Simulation summary

W-Ru-Zn compound WRu2Zn (#225)
functional: PET-OMat-S (machine-learned potential)
unit cell volume: 229.7 Å³
number of formula units Z: 4

defect chalcopyrite Ga2MnSe4
functional: PET-OMat-S (machine-learned potential)
unit cell volume: 361.2 Å³
number of atoms in the cell: 14

CaHg2Te3 (calcium mercury telluride) (#9)
functional: r2SCAN+rVV10
unit cell volume: 902.4 Å³
number of atoms in the cell: 24

K2NiC25NPF10 (#1)
functional: r2SCAN+rVV10
unit cell volume (Z = 1): 517.6 Å³

Ba2MgMoO6 (barium magnesium molybdenum oxide) (#225)
functional: r2SCAN
unit cell volume (40 atoms): 530.5 Å³
volume per atom: 13.26 Å³

TaVO5 (tantalum vanadium oxide) (#107)
functional: SevenNet-l3i5 (machine-learned potential)
unit cell volume: 247.0 Å³
number of formula units Z: 2
volume per atom: 17.64 Å³

ZrIrCuIn (F-43m)
functional: HSE06
unit cell volume: 271.1 Å³
number of formula units Z: 4

Y-Pt-Au compound YPt2Au (#123)
functional: r2SCAN
unit cell volume: 71.28 Å³
number of formula units Z: 1